{"compound": "KLaZr2O6", "space_group": "I-42m", "method": "MACE-MPA-0 (machine-learned potential)", "cell volume V [Å³]": 285.2, "number of formula units Z": 2}
{"compound": "Co2BeB3", "space_group": "P6/mmm", "method": "r2SCAN", "cell volume V [Å³]": 136.3, "number of formula units Z": 3}
{"compound": "Ag3InGa2Te6", "space_group": "C2", "method": "optB88-vdW", "cell volume V [Å³]": 802.4, "number of formula units Z": 2}
{"compound": "CuAlTe2", "space_group": "I-42d", "method": "PET-OMat-S (machine-learned potential)", "cell volume V (Z = 4) [Å³]": 447.6}
{"compound": "F", "space_group": "Cmce", "method": "r²SCAN+D3(BJ)", "remark": "doubtful", "cell volume V (8 atoms) [Å³]": 102.7}
{"compound": "LaSc2AlN4", "space_group": "Pmmm", "method": "SevenNet-0 (machine-learned potential)", "cell volume V [Å³]": 99.17, "number of formula units Z": 1}
{"compound": "Mg2SiGeO6", "space_group": "Cm", "method": "MACE-MPA-0 (machine-learned potential)", "cell volume V [Å³]": 199.1, "number of formula units Z": 2}
{"compound": "ZnSi2O5", "space_group": "P6/mmm", "method": "r2SCAN", "cell volume V [Å³]": 274.2, "number of formula units Z": 2, "volume per atom [Å³]": 17.14}
{"compound": "CsCl-type CsBr", "method": "PBEsol", "cell volume V (Z = 1) [Å³]": 76.62, "volume per atom [Å³]": 38.31}
{"compound": "ilmenite-type NaNbO3", "method": "optB86b-vdW", "cell volume V (hexagonal axes) [Å³]": 384.7, "number of atoms in the cell": 30}
{"compound": "YPt7", "space_group": "Fm-3m", "method": "r2SCAN", "cell volume V [Å³]": 519.5, "number of atoms in the cell": 32}
{"compound": "AgBiSiSe4", "space_group": "I-4", "method": "r²SCAN-L", "cell volume V (14 atoms) [Å³]": 390.6, "volume per atom [Å³]": 27.90}
{"compound": "C8H5ClN4", "space_group": "P-1", "method": "rVV10", "cell volume V (Z = 2) [Å³]": 395.2}
{"compound": "Sc5ZrPd4", "space_group": "P4/mmm", "method": "r2SCAN", "cell volume V (10 atoms) [Å³]": 190.3}
{"compound": "TaMoS2Se2", "space_group": "P3m1", "method": "PBE+D3(BJ)", "cell volume V (Z = 1) [Å³]": 115.7}
{"compound": "Cs2BaCaZnSe4", "space_group": "Cm", "method": "r2SCAN", "cell volume V (18 atoms) [Å³]": 659.7}